First-principles data

## ordered ZrSn₀.₂₅Si₀.₇₅ (P2₁/m, monoclinic)
r2SCAN, quasi-harmonic to first order, at constant pressure, with the electrons' part, if any results
r2SCAN isobaric heat capacity at 300 K: 46.0 J/(mol K)

## Ag3In2 (P-3m1)
r2SCAN results
energy above the hull (EAH): 24 meV/atom
energy of cohesion: 2.72 eV/atom
DOS at the Fermi level: 0.25 per eV per atom
bare electronic specific heat coefficient γ: 2.90 mJ/(mol K²)
crystallographic density Dx: 8.71 g/cm^3

## ruthenium boride RuB (P6₃/mmc, hexagonal)
PBEsol+DMFT results
Sommerfeld coefficient γ: 1.330 mJ/(mol K²)

## TiMo3 (Fm-3m), at 5 GPa
PBEsol+DMFT results
Sommerfeld coefficient γ: 7.824 mJ/(mol K²)